Calculated properties

## Ba$_2$LaRu$_3$O$_9$ (P$\bar{3}$m1, no. 164)
DFT (LDA) results
cell volume V: 182.3 Å³
number of atoms in the cell: 15

## Y3Ge2Si2 (P-1)
DFT-PBEsol results
cell volume V: 143.7 Å³
number of atoms in the cell: 7

## Sc3RhB2 (Pmmm)
DFT-r2SCAN results
cell volume V (12 atoms): 174.8 Å³

## SnGa (P6$_3$mc, no. 186)
DFT-PBEsol results
cell volume V (Z = 2): 110.7 Å³

## Ta$_2$W$_2$Re (I4mm, no. 107)
PET-OMAD-S (machine-learned potential) results
cell volume V: 161.5 Å³
number of formula units Z: 2

## C (C2/m, no. 12)
BEEF-vdW results
cell volume V (12 atoms): 73.58 Å³

## CoSe$_2$ (R$\bar{3}$m, no. 166)
r2SCAN+rVV10 results
cell volume V (hexagonal axes): 171.9 Å³
number of atoms in the cell: 9

## CsNa$_2$BN$_2$ (I4/mmm, no. 139)
DFT-PBEsol results
cell volume V (Z = 2): 197.1 Å³
volume per atom: 16.42 Å³

## AgZnAlSe$_3$ (P1, no. 1)
DFT-r2SCAN results
cell volume V (6 atoms): 144.1 Å³

## In$_3$AlP$_3$As (Amm2, no. 38)
PET-OMAD-S+D3(BJ) (machine-learned potential) results
cell volume V: 384.4 Å³
number of formula units Z: 2
volume per atom: 24.02 Å³

## Zr$_6$AlAs$_2$ (P$\bar{6}$2m, no. 189)
DFT-PBEsol results
cell volume V (9 atoms): 177.9 Å³
volume per atom: 19.76 Å³

## LiGaSeS (I212121)
DFT-HSE06 results
cell volume V: 346.1 Å³
number of formula units Z: 4

## CsBeAlAs$_2$ (I$\bar{4}$m2, no. 119)
r2SCAN+rVV10 results
cell volume V (10 atoms): 239.8 Å³

## LaThRu6B4 (P6/mmm)
PET-MAD-S 1.6 (machine-learned potential) results
cell volume V: 162.6 Å³
number of formula units Z: 1

## Rh3Ni2 (R-3m)
SevenNet-l3i5 (machine-learned potential) results
cell volume V (hexagonal axes): 197.5 Å³
number of atoms in the cell: 15

## A15 Cr3Pt (Pm-3n)
MS0 results
cell volume V: 97.22 Å³
number of formula units Z: 2

## AlScO$_3$ (P2$_1$/m, no. 11)
DFT-PBEsol results
cell volume V: 106.1 Å³
number of atoms in the cell: 10

## ZnBe$_3$Se$_4$ (I$\bar{4}$2m, no. 121)
DFT-r2SCAN results
cell volume V (16 atoms): 295.7 Å³

## Sr3Ce2UP6 (C2/m, no. 12)
r2SCAN+rVV10 results
cell volume V (Z = 2): 633.4 Å³
volume per atom: 26.39 Å³

## RbNaIrF$_6$ (P312, no. 149)
HISS results
cell volume V (9 atoms): 168.3 Å³

## Ge$_5$Si (C222$_1$, no. 20)
r2SCANh results
cell volume V (24 atoms): 486.7 Å³

## La$_2$FeCoSi$_2$ (P$\bar{4}$m2, no. 115)
PET-OMat-S (machine-learned potential) results
cell volume V (Z = 1): 119.4 Å³

## FeSbAs (Pmn21)
HSE12 results
cell volume V (6 atoms): 102.2 Å³

## CaMg3Ag4 (P4/mmm)
DFT-r2SCAN results
cell volume V (Z = 1): 159.1 Å³